Computed values

At the r²SCAN+rVV10 with HSE06 band edges level, the I-42m Cu2HgSiTe4 (001)/Pn-3m Cu2O (110) heterojunction, coincidence cell 2 shows a valence band offset (Cu2HgSiTe4 relative to Cu2O) of 0.179 eV and a conduction band offset (Cu2HgSiTe4 relative to Cu2O) of -1.08 eV.
At the r²SCAN+rVV10 with HSE06 band edges level, the R-3m GeSb2Te4 (0001)/P21/m V2O5 (001) heterojunction shows a valence band offset (GeSb2Te4 relative to V2O5) of 2.48 eV.
According to r²SCAN+rVV10 with dielectric-dependent hybrid r²SCAN band edges, the P-4m2 AlGaAs2 (100) [zincblende (110)]/P-4m2 InGaP2 (100) [zincblende (110)] heterojunction (remark: not checked against measurements) has a valence band offset (AlGaAs2 relative to InGaP2) of 0.09 eV and a conduction band offset (AlGaAs2 relative to InGaP2) of 0.04 eV.
According to r²SCAN+rVV10 with HSE06 band edges, the Cmc21 Rb2Se3 (010)/P4mm PbTiO3 (100) heterojunction has a valence band offset (Rb2Se3 relative to PbTiO3) of 0.87 eV and a conduction band offset (Rb2Se3 relative to PbTiO3) of -0.44 eV.
According to r²SCAN+rVV10 with HSE06 band edges, the Amm2 BaTiO3 (010)/Fd-3m Gd2Ti2O7 (110) heterojunction (remark: 4f levels left out) has a valence band offset (BaTiO3 relative to Gd2Ti2O7) of 0.20 eV and a conduction band offset (BaTiO3 relative to Gd2Ti2O7) of -0.78 eV.
At the r²SCAN+rVV10 with HSE06 band edges level, the C2/c LuNbO4 (010)/C2/c BiVO4 (010) heterojunction shows a valence band offset (LuNbO4 relative to BiVO4) of -0.901 eV and a conduction band offset (LuNbO4 relative to BiVO4) of 1.16 eV.
At the r²SCAN+rVV10 with HSE06 band edges level, the P63mc ZnO (10-10)/I-42m Zr3GeO8 (001) heterojunction shows a valence band offset (ZnO relative to Zr3GeO8) of 1.19 eV and a conduction band offset (ZnO relative to Zr3GeO8) of -2.01 eV.
At the r²SCAN+rVV10 with HSE06 band edges level, the I-42m NiSi3P4 (102)/P42/mnm GeO2 (100) heterojunction shows a valence band offset (NiSi3P4 relative to GeO2) of 3.51 eV and a conduction band offset (NiSi3P4 relative to GeO2) of 0.67 eV.
According to r²SCAN+rVV10 with HSE06 band edges, the Pnma YF3 (101)/P-3m1 La2O3 (0001) heterojunction has a valence band offset (YF3 relative to La2O3) of -3.70 eV and a conduction band offset (YF3 relative to La2O3) of 1.34 eV.
At the r²SCAN+rVV10 with HSE06 band edges level, the R-3m NiBr2 (0001)/C2/m HgCdO2 (100) heterojunction shows a valence band offset (NiBr2 relative to HgCdO2) of -0.81 eV and a conduction band offset (NiBr2 relative to HgCdO2) of 0.62 eV.
At the r²SCAN+rVV10 with HSE06 band edges level, P21/c Pb2O3(10-1) on Fm-3m CaS(100) shows a valence band offset (Pb2O3 relative to CaS) of -0.813 eV and a conduction band offset (Pb2O3 relative to CaS) of -2.22 eV.
According to r²SCAN+rVV10, the P-4m2 InGaP2 (100) [zincblende (110)]/P-4m2 Ga2AsP (112) [zincblende (110)] heterojunction, coincidence cell 4 (remark: not checked against measurements) has a valence band offset (InGaP2 relative to Ga2AsP) of -0.13 eV and a conduction band offset (InGaP2 relative to Ga2AsP) of -0.13 eV.
According to r²SCAN+rVV10 with HSE06 band edges, Pnma SnSe(100) on Fm-3m PbTe(111) has a valence band offset (SnSe relative to PbTe) of -0.569 eV and a conduction band offset (SnSe relative to PbTe) of 0.0281 eV.
According to r²SCAN+rVV10 with HSE06 band edges, Ia-3 Sc2O3(100) on I41/a ZrGeO4(001) has a valence band offset (Sc2O3 relative to ZrGeO4) of 0.38 eV and a conduction band offset (Sc2O3 relative to ZrGeO4) of 0.24 eV.
At the r²SCAN+rVV10 with HSE06 band edges level, the P6322 BaAl2O4 (0001)/I4/mmm OsAl2 (101) heterojunction shows a valence band offset (BaAl2O4 relative to OsAl2) of -3.88 eV and a conduction band offset (BaAl2O4 relative to OsAl2) of 0.72 eV.
At the r²SCAN+rVV10 with dielectric-dependent hybrid r²SCAN band edges level, the I-42d CuInSe2 (101)/I-42d CuInS2 (101) heterojunction, coincidence cell 2 (remark: not checked against measurements) shows a valence band offset (CuInSe2 relative to CuInS2) of 0.15 eV and a conduction band offset (CuInSe2 relative to CuInS2) of -0.23 eV. In experiments on the interface of CuInS2 with CuInSe2 (chalcopyrite), the valence band offset is 0.87 eV (in size, XPS).
At the r²SCAN+rVV10 with HSE06 band edges level, the P41212 TeO2 (100)/P2/c ScTaO4 (010) heterojunction shows a valence band offset (TeO2 relative to ScTaO4) of 1.06 eV and a conduction band offset (TeO2 relative to ScTaO4) of -0.604 eV.
At the r²SCAN+rVV10 with HSE06 band edges level, the Fm-3m MgO (100)/Fm-3m BaS (100) heterojunction, coincidence cell 2 shows a valence band offset (MgO relative to BaS) of -1.11 eV and a conduction band offset (MgO relative to BaS) of 2.52 eV.
At the r²SCAN+rVV10 with HSE06 band edges level, the Pnma SrTa2O6 (001)/Pa-3 SrN2O6 (110) heterojunction shows a valence band offset (SrTa2O6 relative to SrN2O6) of 0.72 eV and a conduction band offset (SrTa2O6 relative to SrN2O6) of -0.26 eV.
At the r²SCAN+rVV10 with HSE06 band edges level, Fm-3m SrCl2(111) on P4/nmm LaOF(101) shows a valence band offset (SrCl2 relative to LaOF) of -0.897 eV and a conduction band offset (SrCl2 relative to LaOF) of -0.643 eV.
According to r²SCAN+rVV10 with HSE06 band edges, the Fm-3m NaCl (110)/I4/mmm Dy2O2Te (103) heterojunction (remark: 4f levels left out) has a valence band offset (NaCl relative to Dy2O2Te) of -4.43 eV and a conduction band offset (NaCl relative to Dy2O2Te) of 0.583 eV.
At the r²SCAN+rVV10 with HSE06 band edges level, the Cm AlGa3N4 (010) [wurtzite (11-20)]/I4/mcm TlSe (110) heterojunction shows a valence band offset (AlGa3N4 relative to TlSe) of -1.69 eV and a conduction band offset (AlGa3N4 relative to TlSe) of 1.52 eV.
According to r²SCAN+rVV10 with HSE06 band edges, Fm-3m ZrO2(110) on R-3c InBO3(10-11) has a valence band offset (ZrO2 relative to InBO3) of 1.23 eV and a conduction band offset (ZrO2 relative to InBO3) of 1.47 eV.
According to r²SCAN+rVV10 with HSE06 band edges, the R-3m GaGeTe (0001)/P3221 SiO2 (10-10) heterojunction has a valence band offset (GaGeTe relative to SiO2) of 4.21 eV and a conduction band offset (GaGeTe relative to SiO2) of -2.85 eV.